First-principles data

[PBEsol] Ga6PAs5 [Cm], -3% biaxial strain in the (010) plane, other dimensions held: elastic strain energy = 24.53 meV/atom, average in-plane stress (σxx + σyy)/2 (tensile > 0) = -6.108 GPa
[SOGGA] zinc-blende BP [F-43m], -1.2% biaxial strain in the (111) plane: elastic strain energy = 4.991 meV/atom, average in-plane stress (σxx + σyy)/2 (tensile > 0) = -5.799 GPa